Simulation summary

Calculations on Li5AlS4 (space group Pmmn) with DFT (r2SCAN) yield a unit cell volume (20 atoms) of 358.0 Å³ and a volume per atom of 17.90 Å³.

With MACE-MPA-0 (machine-learned potential), we obtain for intermetallic Pt3CuAl2 (space group P4/mmm) a unit cell volume (Z = 1) of 85.62 Å³ and a volume per atom of 14.27 Å³.

With DFT (PBE), we obtain for tetragonal YBa2Cu3O6 a unit cell volume (12 atoms) of 182.3 Å³.

With optB86b-vdW, we obtain for Cs3Cd2F7 (cesium cadmium fluoride) (space group I4/mmm) a unit cell volume of 476.4 Å³ and a number of atoms in the cell of 24.

With DFT (r2SCAN), we obtain for La2InGe2 (lanthanum indium germanide) (space group P4/mbm) a cell volume V (Z = 2) of 265.6 Å³ and a volume per atom of 26.56 Å³.

With DFT (r2SCAN), we obtain for AgCuGa4 (space group P4/mmm) a volume of the unit cell (6 atoms) of 104.9 Å³ and a volume per atom of 17.48 Å³.

Calculations on Hg4Zn2SeTe5 (space group Cm) with SevenNet-l3i5 (machine-learned potential) yield a cell volume V (24 atoms) of 799.8 Å³.

With DFT (PBE), we obtain for AlBAs2 (space group R3m) a volume of the unit cell (hexagonal axes) of 224.5 Å³ and a number of atoms in the cell of 12.

Calculations on Au4In7Sb (gold indium antimonide) (space group Amm2) with LAK yield a cell volume V of 624.7 Å³, a number of atoms in the cell of 24 and a volume per atom of 26.03 Å³.

With r2SCAN0, we obtain for SrCaHf2O6 (strontium calcium hafnium oxide) (space group Imm2) a volume of the unit cell of 262.6 Å³, a number of formula units Z of 2 and a volume per atom of 13.13 Å³.

Calculations on 6H-PbI2 (space group P3m1) with r2SCAN+rVV10 yield a conventional cell volume of 381.6 Å³, a number of formula units Z of 3 and a volume per atom of 42.40 Å³.

With r2SCAN+rVV10, we obtain for KAc5Se8 (space group I-4) a conventional cell volume (28 atoms) of 826.3 Å³ and a volume per atom of 29.51 Å³.